Simulation summary

Task: estimate the r²SCAN result for Pb2CGe (P-4m2).
Answer: cell volume 101.2 Å³ and number of atoms in the cell 4

Q: What does r2SCAN+D3(BJ) give for ordered Sn0.5Ge0.25Si0.25O2 (P2/m)?
A: The cell volume (12 atoms) is 122.3 Å³.

Q: What does r²SCAN give for RbBeBO3 (P-6)?
A: The cell volume is 83.22 Å³ and the number of atoms in the cell is 6.

Task: estimate the TPSS result for PbTiS3 (Pm-3m).
Answer: cell volume (5 atoms) 107.1 Å³

Q: What does r²SCAN give for YSc2ZrAs4 (P2/m)?
A: The cell volume (Z = 1) is 170.9 Å³.

Task: estimate the GGA-PBEsol result for ordered In0.5Ga0.25Al0.25Te (C2).
Answer: cell volume (16 atoms) 508.0 Å³ and volume per atom 31.75 Å³

Q: What does r²SCAN give for Sr2AgMg (Amm2)?
A: The cell volume is 284.2 Å³ and the number of atoms in the cell is 8.

Task: estimate the GGA-PBEsol result for CsRbV2N4 (F-43m).
Answer: cell volume 561.5 Å³ and number of formula units Z 4

Task: estimate the GGA-PBEsol result for RbICl6 (R-3m) (remark: doubtful: two programs disagree under PBEsol).
Answer: cell volume (hexagonal axes) 733.8 Å³, number of atoms in the cell 24 and volume per atom 30.57 Å³

Q: What does r²SCAN give for L12 TiPd3 (Pm-3m)?
A: The cell volume (Z = 1) is 59.00 Å³.

Task: estimate the r²SCAN result for Mg2ZnHgTe4 (Aem2).
Answer: cell volume 1049 Å³, number of formula units Z 4 and volume per atom 32.78 Å³

Q: What does GGA-PBEsol give for YGa3As4 (Pmm2)?
A: The cell volume is 201.4 Å³, the number of atoms in the cell is 8 and the volume per atom is 25.17 Å³.